Calculated properties

Co3Cu5 (space group R-3m, rhombohedral), (11-20) slab, 6.2 Å film by PBEsol => surface energy per unit area 2.23 J/m^2